Computed values

TiHfF6 [R-3m, no. 166] was studied in r2SCAN+U, where its electron density-of-states effective mass equals 2.0 m0, its N_C (300 K) equals 7.2e+19 cm⁻³, its spacing of the two lowest conduction bands in the spin channel of the CBM equals 0.23 eV, its m_h* equals 16 m0, its m_h* (DOS) equals 21 m0 and its effective density of states in the valence band at 300 K equals 2.3e+21 cm⁻³.
CsScPo2 [P63/mmc] was studied in r2SCAN shifted to the HSE06 gap + SOC, where its long-wavelength index of refraction equals 3.01, its high-frequency dielectric constant equals 9.09, its 589 nm refractive index equals 3.06, its optical anisotropy Δn in the long-wavelength limit equals 0.369, its Δn at 589 nm equals 0.007 and its lowest photon energy with direct absorption coefficient α_dir ≥ 1 μm⁻¹ equals 1.06 eV.
Within SOGGA11, TlInCl6 [R-3, no. 148] is found to have a lowest q = 0 optical phonon frequency ν_opt (minus sign if imaginary) of 51.00 cm⁻¹, an orientationally averaged electronic relative permittivity ε_r,∞ of 4.135 and a n_∞ (orientational average) of 2.033.
Within DFT (r2SCAN), LaAsO3 [P21/c, no. 14] is found to have an average phonon frequency of the La atoms of 131 cm⁻¹, an average phonon frequency of the As atoms of 256 cm⁻¹ and an average phonon frequency of the O atoms of 395 cm⁻¹.
WNa3O3F3 [R3, no. 146] was studied in r2SCAN+D3(BJ)-ATM (remark: without LO-TO splitting), where its highest-frequency Γ mode without LO–TO splitting equals 938 cm⁻¹.
Within DFT (r2SCAN), double perovskite ReYBa2O6 is found to have a density of states at the Fermi level with spin-orbit coupling of 0.35 per eV per atom.
BiLaBa3S6 [R-3c, no. 167] was studied in r2SCAN+rVV10, where its V/N equals 28.6 A^3/atom.
Ga2La3Si2 [C2/m, no. 12] was studied in DFT (r2SCAN), where its ΔH_f equals -0.77 eV per atom.
Within PET-OMat-S (machine-learned potential), Ti2Ge [I4/mcm, no. 140] is found to have a V/N of 16.4 A^3/atom.
Within HISS+SOC, GaHg2CuSe4 [I-4, no. 82] is found to have a computed smallest valence-to-conduction band gap at the same k-point of 0.849 eV and a harmonic mean of the directional hole effective masses of 0.183 m0.
Within HSE06 + SOC, p-type transport in Ta2SrLi2O7 [I4/mmm, no. 139] is found to have a Seebeck coefficient S at T = 600 K and doping concentration 1e+18 cm⁻³ of 776 uV/K, a Seebeck coefficient S at T = 600 K and doping concentration 1e+19 cm⁻³ of 578 uV/K, a Seebeck coefficient S at T = 600 K and doping concentration 1e+20 cm⁻³ of 383 uV/K and a Seebeck coefficient S at T = 600 K and doping concentration 1e+21 cm⁻³ of 204 uV/K.
amorphous Si51B31Al18 oxide was studied in r2SCAN+rVV10 (remark: a learned potential made the glass; this method failed its lab check; its conductivities tend to be low), where its diffuson thermal conductivity (Allen-Feldman) at 300 K equals 0.764 W m⁻¹ K⁻¹ and its heat diffusivity at 300 K equals 0.454 mm²/s.
Within DFT (r2SCAN), the (01-15) facet of LiO2 (lithium superoxide) [R-3m, no. 166] is found to have a surface energy of 0.45 J m-2.
Mg4Ca [I4/m, no. 87] was studied in DFT (r2SCAN), where its ΔH_f equals -0.01 eV per atom.
Within r2SCAN+rVV10, Ge2SiS4 [P21/c, no. 14] is found to have a distance between the nearest silicon and sulfur atoms of 2.10 Å and a distance between the nearest germanium and sulfur atoms of 2.37 Å.
Within HSE06 + SOC, holes in AgHfVO5 [C2/c] (remark: The holes are so heavy that they may hop rather than move in bands, which the calculation assumes) is found to have a Seebeck coefficient S at T = 600 K and doping concentration 1e+18 cm⁻³ of 798 uV/K, a Seebeck coefficient S at T = 600 K and doping concentration 1e+19 cm⁻³ of 600 uV/K, a Seebeck coefficient S at T = 600 K and doping concentration 1e+20 cm⁻³ of 401 uV/K and a Seebeck coefficient S at T = 600 K and doping concentration 1e+21 cm⁻³ of 200 uV/K.